Computed values

triclinic Y17Ir6AsO36 [P1] / r2SCANh / unit-cell volume (60 atoms) 799.2 Å³ / volume per atom 13.32 Å³
tetragonal TlIBr [I4/mmm] / r2SCAN+rVV10 / unit-cell volume (12 atoms) 458.4 Å³
Fr2PuF6 [P-3m1] / r2SCAN / unit-cell volume 196.4 Å³ / number of atoms in the cell 9
SnSiO4 [I41/a] / mBEEF / unit-cell volume 233.1 Å³ / number of formula units Z 4
NbNi2Sn [Fm-3m] / rMS-RPBEl / unit-cell volume (16 atoms) 232.6 Å³
tetragonal Cu2TlSe2 [I4/mmm] / PBEsol / unit-cell volume 202.0 Å³ / number of formula units Z 2
Nb3Ru [Pm-3n] / r2SCAN / unit-cell volume 135.9 Å³ / number of formula units Z 2 / volume per atom 16.99 Å³
trigonal SmMg2Pt2Sb3 [P3m1] / r2SCAN / unit-cell volume 376.6 Å³ / number of atoms in the cell 16
orthorhombic Ag2Se [Cmc21] / r2SCAN+rVV10 / unit-cell volume 242.8 Å³ / number of formula units Z 4
cubic Pd6In2H [Fm-3m] / r2SCAN / unit-cell volume 519.8 Å³ / number of atoms in the cell 36
cubic Ag9GaTeS5 [P213] / r2SCAN+rVV10 / unit-cell volume 1275 Å³ / number of formula units Z 4
rhombohedral Tm2LuScO6 [R3] / r2SCAN / unit-cell volume (hexagonal axes) 395.1 Å³ / number of formula units Z 3
orthorhombic Ti3GeO8 [C222] / r2SCAN / unit-cell volume 269.8 Å³ / number of formula units Z 2
trigonal Pb3Zr2TiO9 [P3m1] / PBEsol / unit-cell volume (15 atoms) 205.6 Å³
tetragonal Ru8Ga [I4/mmm] / PBEsol / unit-cell volume (Z = 2) 243.1 Å³
Na2CaNi [Cmcm] / r2SCAN / unit-cell volume 480.0 Å³ / number of formula units Z 4 / volume per atom 30.00 Å³
SrHfF6 [Fm-3m] / r2SCAN / unit-cell volume 690.2 Å³ / number of formula units Z 4
trigonal CsGeSbBr6 [P312] / PBEsol / unit-cell volume 359.2 Å³ / number of formula units Z 1 / volume per atom 39.91 Å³
monoclinic Ca2LaTaO6 [P21/c] / MACE-MPA-0 (machine-learned potential) / unit-cell volume 286.3 Å³ / number of formula units Z 2 / volume per atom 14.32 Å³
triclinic Li5Mn4O10 [P1] / r2SCAN+U / unit-cell volume (Z = 1) 167.6 Å³
hexagonal Sc3RhCu2Al3 [P-62m] / MS-B86bl / unit-cell volume 153.7 Å³ / number of formula units Z 1
hexagonal YPd2Zn [P63/mmc] / r2SCAN / unit-cell volume (Z = 2) 147.9 Å³
tetragonal Cr2MnFeAl2 [P4mm] / r2SCAN / unit-cell volume 82.32 Å³ / number of atoms in the cell 6
tetragonal Zr3MoC4 [I4/mmm] / HSE06 / unit-cell volume (16 atoms) 192.7 Å³ / volume per atom 12.04 Å³